First-principles data

Task: estimate the WC result for orthorhombic Ta2WTiC4 (space group Cmmm).
Answer: theoretical band gap 0.0 eV

Task: estimate the DFT (r2SCAN) result for a (010)-oriented orthorhombic Na2PtS2 surface (space group Immm) (slab thickness = 13.2 Å).
Answer: theoretical band gap 0.8 eV

Q: What does DFT (r2SCAN) give for monoclinic SnI3 (space group C2/m)?
A: The theoretical band gap is 1.9 eV.

Task: estimate the GW (G0W0 from r²SCAN) result for cubic Hf3GeO8 (space group P-43m).
Answer: theoretical band gap 6.6 eV